First-principles data

| crystal | symmetry | system | theory | result | experiment |
|---|---|---|---|---|---|
| Cs3 N1 O4 | P-43m, No. 215 | - | DFT (r2SCAN) | density 4.47 g/cm³; energy above competing phases 206 meV/atom; cohesive energy 3.17 eV/atom | - |
| Au1 Cs1 Zn1 | P4/nmm, No. 129 | - | DFT (r2SCAN) | density 7.14 g/cm³; cohesive energy 2.10 eV/atom; states at Fermi level 0.34 per eV per atom | - |
| KSr2ClF4 | P4mm | - | DFT (r2SCAN) | density 3.35 g/cm³ | - |
| RhIr | Fd-3m | - | DFT (r2SCAN) | density 17.55 g/cm³; energy above competing phases 3 meV/atom; cohesive energy 6.31 eV/atom; states at Fermi level 1.08 per eV per atom | - |
| L12 TaIr3 | Pm-3m | - | DFT (r2SCAN) | density 21.24 g/cm³; energy above competing phases -160 meV/atom; cohesive energy 8.08 eV/atom; states at Fermi level 0.28 per eV per atom | density = 20.6 g/cm³ (approximate) |
| B2 RhZn | - | - | DFT (r2SCAN) | density 10.50 g/cm³; energy above competing phases -41 meV/atom; cohesive energy 3.89 eV/atom; states at Fermi level 0.47 per eV per atom | - |
| MnO2 | Fd-3m | - | r2SCAN+U | density 4.40 g/cm³; energy above competing phases 67 meV/atom | MnO2 (pyrolusite, P42/mnm): density = 5 g/cm³ (specific gravity) |
| hcp Zn | P63/mmc | - | DFT (PBEsol) | density 7.690 g/cm³; mean distance to the nearest neighbour 2.613 Å; lattice constant a 2.613 Å; lattice constant c 4.774 Å; mean distance from the Zn site to its 12 nearest neighbours 2.719 Å | density = 7.13 g/cm³ (distorted hcp), a = 2.665, c = 4.946 Å (hexagonal) |
| Ca1 O6 Ta2 | P2/c, No. 13 | - | DFT (r2SCAN) | density 7.07 g/cm³; cohesive energy 7.15 eV/atom | - |
| F4 La2 S1 | R-3m, No. 166 | - | DFT (r2SCAN) | density 5.65 g/cm³; energy above competing phases 0 meV/atom; cohesive energy 6.11 eV/atom | - |
| Cs1 Te3 Ti2 | P4/mmm, No. 123 | - | DFT (r2SCAN) | density 4.80 g/cm³; energy above competing phases 310 meV/atom; cohesive energy 3.52 eV/atom; states at Fermi level 0.48 per eV per atom | - |
| Tl3SeCl | Cmcm | - | r2SCAN+rVV10 | density 7.48 g/cm³; energy above competing phases 117 meV/atom; cohesive energy 2.85 eV/atom | - |
| LaAlF6 | Fm-3m | - | DFT (r2SCAN) | density 3.27 g/cm³; energy above competing phases 88 meV/atom; cohesive energy 5.70 eV/atom | - |
| Ni1 P2 Rb2 | Imma, No. 74 | - | DFT (r2SCAN) | density 2.27 g/cm³; energy above competing phases 95 meV/atom; cohesive energy 3.05 eV/atom | - |
| Cd2 K1 Sb3 Zn2 | P6<sub>3</sub>/mmc, No. 194 | - | r2SCAN+rVV10 | density 5.45 g/cm³; energy above competing phases 19 meV/atom; cohesive energy 2.13 eV/atom | - |
| YRh2Zn3 | Imma | no spin | DFT (r2SCAN) | density 8.32 g/cm³; cohesive energy 3.81 eV/atom; states at Fermi level 0.406 per eV per atom | - |
| F6 Fe1 Nb1 | P-1, No. 2 | - | r2SCAN+U | density 3.82 g/cm³; energy above competing phases 2 meV/atom | - |
| LiSrP | P4/nmm | - | r2SCAN+rVV10 | density 3.23 g/cm³; energy above competing phases -67 meV/atom; cohesive energy 3.53 eV/atom | - |
| ceria (CeO<sub>2</sub>) | - | - | DFT (r2SCAN) | density 7.11 g/cm³; cohesive energy 6.94 eV/atom | density = 7.3 g/cm³ (approximate) |
| C2 Ce1 Ta1 | R-3m, No. 166 | - | DFT (r2SCAN) | density 10.50 g/cm³; energy above competing phases 15 meV/atom; cohesive energy 7.32 eV/atom; states at Fermi level 0.52 per eV per atom | - |
| Ag1 Mn3 O6 | P2/m, No. 10 | - | r2SCAN+U | density 4.84 g/cm³; energy above competing phases 69 meV/atom | - |
| Cs2 F6 V1 | Cmcm, No. 63 | - | r2SCAN+U | density 4.35 g/cm³; energy above competing phases -56 meV/atom | - |
| D019 MoRh3 | P63/mmc | - | DFT (PBE) | density 11.76 g/cm³; energy above competing phases -157 meV/atom; cohesive energy 6.13 eV/atom; states at Fermi level 0.89 per eV per atom | - |
| B2 BePd | Pm-3m | - | DFT (PBEsol) | density 8.754 g/cm³; mean distance to the nearest neighbour 2.423 Å; lattice constant a 2.798 Å; mean distance from the Be site to its 8 nearest neighbours 2.423 Å | density = 8.54 g/cm³ (X-ray density), a = 2.82 Å (CsCl type, 298 K) |
| Cs1 Cu1 Np1 S3 | Cmcm, No. 63 | - | DFT (r2SCAN) | density 5.52 g/cm³; cohesive energy 4.53 eV/atom | - |
| Au2 Gd1 Mg1 | Fm-3m, No. 225 | - | DFT (r2SCAN) | density 11.39 g/cm³; cohesive energy 3.91 eV/atom; states at Fermi level 0.50 per eV per atom | - |
| Ba1 Rb2 S2 | P-3m1, No. 164 | - | DFT (r2SCAN) | density 3.48 g/cm³; energy above competing phases 82 meV/atom; cohesive energy 3.50 eV/atom | - |
| GdZnAl | P63mc | - | DFT (r2SCAN) | density 6.56 g/cm³; energy above competing phases 8 meV/atom; cohesive energy 3.51 eV/atom; states at Fermi level 0.12 per eV per atom | - |
| Bi2 O12 Pb3 Si3 | P6<sub>3</sub>/m, No. 176 | - | DFT (r2SCAN) | density 7.46 g/cm³; energy above competing phases 12 meV/atom; cohesive energy 5.16 eV/atom | - |
| Ba1 O3 Th1 | Imma, No. 74 | - | DFT (r2SCAN) | density 7.56 g/cm³; energy above competing phases 15 meV/atom; cohesive energy 6.90 eV/atom | Ba1 O3 Th1 (phase not stated): density = 7.66 g/cm³ (given as specific gravity) |
| Cd1 Hg1 Te2 | I-42d, No. 122 | - | r2SCAN+rVV10 | density 6.81 g/cm³; energy above competing phases 5 meV/atom; cohesive energy 2.10 eV/atom | - |
| As2 Ca3 | P-3m1, No. 164 | - | r2SCAN+rVV10 | density 3.21 g/cm³; energy above competing phases 22 meV/atom; cohesive energy 3.91 eV/atom | As2 Ca3 (phase not stated): density = 3.03 g/cm³ |